DFT results

Ru5VTa2 (space group Pbam) by r2SCAN meta-GGA -> reflectance (450 nm) 59 %, reflectance (550 nm) 59 %, reflectance (633 nm) 56 %, reflectance (650 nm) 56 %
Cs2BiTe3 (space group Cmcm) by r²SCAN+rVV10 -> wavelength (dip in reflectance) 530 nm, reflectance (dip in reflectance) 24 %
Cr4ZnC2As (space group P-6m2) by r2SCAN meta-GGA -> resistivity times mean free path along worst axis 505 ×10⁻¹⁶ Ω m²
CoNiSb2S2 (space group P21) by r2SCAN meta-GGA -> field gradient Vzz (Ni) -1.33 ×10²¹ V/m², field gradient's asymmetry (Ni) 0.32, quadrupole coupling size (Ni) 5.22 MHz, highest NQR line (Ni) 2.65 MHz, field gradient Vzz (Co) -1.39 ×10²¹ V/m², field gradient's asymmetry (Co) 0.52
Bi2Se3 (space group P21/m), (101) surface, ending in Bi2Se3 over Bi2Se3 by r²SCAN+rVV10 -> computed gap at face 0.99 eV
ZnAgMgLa (space group F-43m) by r2SCAN meta-GGA -> states at the Fermi level 0.48 per eV per atom
SrBa5Se2Te4 (space group C2/m) by DFT (PBEsol) -> longitudinal speed of sound in a polycrystal 3.438 km/s, transverse speed of sound in a polycrystal 1.954 km/s, elastic Debye temperature 191.3 K
ReCs3O5 (space group Cmcm) by r2SCAN meta-GGA -> electron Frohlich coupling 7.37, hole Frohlich coupling 25.2, mean longitudinal polar phonon 29 meV
HfY2Te5 (space group P-1) by the learned potential PET-MAD, at its own relaxed structure and not DFT's -> volume in a learned potential, at its own relaxed structure 34.67 Å³ per atom, formation energy in a learned potential, at its own relaxed structures -1.413 eV per atom, energy above rivals in a learned potential, at its own relaxed structures 38 meV per atom
Pm-3m YPd3(100) on P42/mnm MgSb2O6(100) by r²SCAN+rVV10 -> shortest distance across 2.15 Å, interface dipole -2.72 eV
Ba2CaIn2O6 (space group I4/mmm) by r2SCAN meta-GGA -> volume 16 Å³ per atom
InCu4Zr (space group F-43m) by r2SCAN meta-GGA -> mean Bader charge (Zr) 1.48 e, mean Bader charge (Cu) -0.38 e, mean Bader charge (In) 0.05 e
ordered Ga0.25Al0.75As (space group P-43m), electrons in the conduction band by r²SCAN with spin–orbit coupling -> highest power factor over relaxation time (with a coefficient of at least 100 microvolt per K, 300 K) 1.7 ×10¹⁰ W/(m K² s), highest power factor over relaxation time (with a coefficient of at least 100 microvolt per K, 600 K) 26 ×10¹⁰ W/(m K² s)
Fm-3m Rh(111) on R-3m B6O(0001) by r²SCAN+rVV10 with HSE06 band edges (remark: this method failed a lab check: a barrier's change between two metals on one substrate) -> electron barrier 0.809 eV, hole barrier 2.00 eV
Ag17Sr2 (space group R-3m) by r2SCAN meta-GGA -> colour CIELAB (L*) 95, colour CIELAB (a*) 0.00, colour CIELAB (b*) 4, colour CIELAB (C*) 4
Al6Si5 (space group R-3c) by r2SCAN meta-GGA -> formation energy 0.1 eV per atom
HgRbCs2H5 (space group I4/mcm) by r²SCAN shifted to the HSE06 gap -> onset of direct absorption at 1 per μm 3.94 eV, computed onset above band gap 0.37 eV, onset of direct absorption at 10 per μm 4.82 eV, direct absorption at 589 nm 0.00 per μm, efficiency of an ideal solar cell 0.5 μm thick by direct absorption 0.4 %
glassy silicon-nitrogen-oxygen-hydrogen (30 at.% Si, 14 at.% N, 10 at.% O and 46 at.% H, density 1.978 g/cm³) by r²SCAN+rVV10 (remark: a learned potential made the glass) -> electronic dielectric constant 3.45, static dielectric constant 5.43
ScNiAs2 (space group P4/nmm) by r2SCAN meta-GGA -> interband ε2 (0.5 eV) 126, interband ε2 (0.75 eV) 66, interband ε2 (1 eV) 42, interband ε2 (1.25 eV) 25, interband ε2 (1.5 eV) 18, interband ε2 (2 eV) 16
matlockite-type neodymium oxychloride, interstitial Cl, in the growth regime where the defect forms most readily by r²SCAN with HSE06 band edges -> formation energy with Fermi level in mid gap 2.79 eV
TiCu2Se3 (space group C2/m) by r²SCAN with spin–orbit coupling -> valence spin splitting 0.00 meV, valence spin splitting coefficient α 0.00 eV Å, conduction spin splitting 0.00 meV, conduction spin splitting coefficient α 0.00 eV Å
RuCoYGe2 (space group I-4m2) by r2SCAN meta-GGA -> formation energy -0.6 eV per atom
Pd2PuPH (space group Cmcm) by r2SCAN meta-GGA -> states at Fermi level with spin-orbit coupling 0.56 per eV per atom
Sb (0001) on top of TaN (10−10) (tungsten carbide structure) by r²SCAN+rVV10 -> work of separation 0.460 J/m², work of adhesion (at most twice the metal's surface energy) 0.456 J/m², contact angle 58.8 degrees, spacing 2.92 Å